DFT results

Calculations on Cd$_2$PbS$_2$Se (Cmc2$_1$) with LDA yield a unit cell volume of 664.6 Å³ and a number of formula units Z of 4.

Calculations on CoRu$_2$Mo (Pmm2) with r2SCAN+rVV10 yield a unit cell volume of 104.3 Å³ and a number of atoms in the cell of 8.

With Stillinger-Weber (force field), we obtain for Zn$_2$CdTe$_3$ (P3m1) a unit cell volume of 180.8 Å³ and a number of atoms in the cell of 6.

With HSE06, we obtain for AlRhRuTi (F-43m) a unit cell volume (16 atoms) of 218.2 Å³.